* SrCa₂VF₈ (P2/m): r²SCAN+U other spins edge below the valence band top 4.94 eV, other spins edge above the conduction band bottom 0.19 eV